DFT results

1. NiGa₂CrO₆ (C2/c): r2SCAN+U vibrational contribution to the entropy at 50 K 6 J/(mol K), vibrational contribution to the entropy at 100 K 33 J/(mol K), vibrational contribution to the entropy at 200 K 103 J/(mol K), vibrational contribution to the entropy at 298 K 168 J/(mol K), vibrational contribution to the entropy at 600 K 315 J/(mol K), vibrational contribution to the entropy at 1000 K 435 J/(mol K)
2. ThAg₂P₂ (P-3m1): DFT-r2SCAN vibrational contribution to the entropy at 50 K 29.0 J/(mol K), vibrational contribution to the entropy at 100 K 75.0 J/(mol K), vibrational contribution to the entropy at 200 K 143.0 J/(mol K), vibrational contribution to the entropy at 298 K 188.5 J/(mol K), vibrational contribution to the entropy at 600 K 273.0 J/(mol K), vibrational contribution to the entropy at 1000 K 336.0 J/(mol K)
3. FrAuSiS₃ (C2/m): r2SCAN+rVV10 vibrational contribution to the entropy at 50 K 52.2 J/(mol K), vibrational contribution to the entropy at 100 K 102.0 J/(mol K), vibrational contribution to the entropy at 200 K 172.2 J/(mol K), vibrational contribution to the entropy at 298 K 222.0 J/(mol K), vibrational contribution to the entropy at 600 K 319.2 J/(mol K), vibrational contribution to the entropy at 1000 K 394.2 J/(mol K)
4. ordered Cs₀.₂K₀.₈I (Immm): r2SCAN+rVV10 vibrational contribution to the entropy at 50 K 28.2 J/(mol K), vibrational contribution to the entropy at 100 K 56.2 J/(mol K), vibrational contribution to the entropy at 200 K 89.0 J/(mol K), vibrational contribution to the entropy at 298 K 108.4 J/(mol K), vibrational contribution to the entropy at 600 K 143.2 J/(mol K), vibrational contribution to the entropy at 1000 K 168.6 J/(mol K)
5. CsRbCa₂Bi₂ (P4mm): r2SCAN+rVV10 vibrational contribution to the entropy at 50 K 75.0 J/(mol K), vibrational contribution to the entropy at 100 K 151.2 J/(mol K), vibrational contribution to the entropy at 200 K 245.4 J/(mol K), vibrational contribution to the entropy at 298 K 303.0 J/(mol K), vibrational contribution to the entropy at 600 K 406.8 J/(mol K), vibrational contribution to the entropy at 1000 K 483.0 J/(mol K)
6. ScAlO3 perovskite (Pnma): DFT-r2SCAN vibrational contribution to the entropy at 50 K 1.0 J/(mol K), vibrational contribution to the entropy at 100 K 9.0 J/(mol K), vibrational contribution to the entropy at 200 K 36.5 J/(mol K), vibrational contribution to the entropy at 298 K 66.5 J/(mol K), vibrational contribution to the entropy at 600 K 137.5 J/(mol K), vibrational contribution to the entropy at 1000 K 197.0 J/(mol K)
7. Nb₄V₂Si₅ (Ibam): DFT-r2SCAN vibrational contribution to the entropy at 50 K 9 J/(mol K), vibrational contribution to the entropy at 100 K 54 J/(mol K), vibrational contribution to the entropy at 200 K 164 J/(mol K), vibrational contribution to the entropy at 298 K 252 J/(mol K), vibrational contribution to the entropy at 600 K 429 J/(mol K), vibrational contribution to the entropy at 1000 K 566 J/(mol K)
8. K3SbSe4 (R3c): r2SCAN+rVV10 vibrational contribution to the entropy at 50 K 65.6 J/(mol K), vibrational contribution to the entropy at 100 K 152.8 J/(mol K), vibrational contribution to the entropy at 200 K 272.0 J/(mol K), vibrational contribution to the entropy at 298 K 347.2 J/(mol K), vibrational contribution to the entropy at 600 K 484.8 J/(mol K), vibrational contribution to the entropy at 1000 K 585.6 J/(mol K)
9. BaSrNI (R-3m): r2SCAN+rVV10 vibrational contribution to the entropy at 50 K 25.6 J/(mol K), vibrational contribution to the entropy at 100 K 66.8 J/(mol K), vibrational contribution to the entropy at 200 K 123.6 J/(mol K), vibrational contribution to the entropy at 298 K 160.8 J/(mol K), vibrational contribution to the entropy at 600 K 228.8 J/(mol K), vibrational contribution to the entropy at 1000 K 279.2 J/(mol K)
10. NbO(PO4) (P4/n): DFT-r2SCAN vibrational contribution to the entropy at 50 K 5.6 J/(mol K), vibrational contribution to the entropy at 100 K 24.5 J/(mol K), vibrational contribution to the entropy at 200 K 70.0 J/(mol K), vibrational contribution to the entropy at 298 K 109.9 J/(mol K), vibrational contribution to the entropy at 600 K 203.7 J/(mol K), vibrational contribution to the entropy at 1000 K 284.9 J/(mol K)
11. CaLa₂Se₄ (P2/m): r2SCAN+rVV10 vibrational contribution to the entropy at 50 K 37.8 J/(mol K), vibrational contribution to the entropy at 100 K 109.2 J/(mol K), vibrational contribution to the entropy at 200 K 212.8 J/(mol K), vibrational contribution to the entropy at 298 K 279.3 J/(mol K), vibrational contribution to the entropy at 600 K 399.0 J/(mol K), vibrational contribution to the entropy at 1000 K 487.9 J/(mol K)
12. Sm₂O₂S (P-3m1): DFT-r2SCAN vibrational contribution to the entropy at 50 K 9.0 J/(mol K), vibrational contribution to the entropy at 100 K 33.5 J/(mol K), vibrational contribution to the entropy at 200 K 84.0 J/(mol K), vibrational contribution to the entropy at 298 K 123.5 J/(mol K), vibrational contribution to the entropy at 600 K 203.5 J/(mol K), vibrational contribution to the entropy at 1000 K 265.5 J/(mol K)
13. pyrite PtN₂: DFT-r2SCAN vibrational contribution to the entropy at 50 K 1.2 J/(mol K), vibrational contribution to the entropy at 100 K 7.2 J/(mol K), vibrational contribution to the entropy at 200 K 21.9 J/(mol K), vibrational contribution to the entropy at 298 K 36.6 J/(mol K), vibrational contribution to the entropy at 600 K 75.0 J/(mol K), vibrational contribution to the entropy at 1000 K 109.5 J/(mol K)
14. CaPt3P (P4/nmm): DFT-r2SCAN vibrational contribution to the entropy at 50 K 31.0 J/(mol K), vibrational contribution to the entropy at 100 K 78.0 J/(mol K), vibrational contribution to the entropy at 200 K 146.0 J/(mol K), vibrational contribution to the entropy at 298 K 191.0 J/(mol K), vibrational contribution to the entropy at 600 K 275.0 J/(mol K), vibrational contribution to the entropy at 1000 K 338.0 J/(mol K)
15. cubic LiI: r2SCAN+rVV10 vibrational contribution to the entropy at 50 K 15.0 J/(mol K), vibrational contribution to the entropy at 100 K 36.0 J/(mol K), vibrational contribution to the entropy at 200 K 65.2 J/(mol K), vibrational contribution to the entropy at 298 K 83.8 J/(mol K), vibrational contribution to the entropy at 600 K 118.0 J/(mol K), vibrational contribution to the entropy at 1000 K 143.4 J/(mol K); vs lab value: standard entropy 85.7 J/(mol K) (298 K)
16. kilchoanite (Ca₃Si₂O₇): DFT-r2SCAN vibrational contribution to the entropy at 50 K 10 J/(mol K), vibrational contribution to the entropy at 100 K 44 J/(mol K), vibrational contribution to the entropy at 200 K 130 J/(mol K), vibrational contribution to the entropy at 298 K 204 J/(mol K), vibrational contribution to the entropy at 600 K 373 J/(mol K), vibrational contribution to the entropy at 1000 K 515 J/(mol K); vs lab value: Ca3Si2O7 (rankinite, P21/c): standard entropy 210.6 J/(mol K) (298.15 K)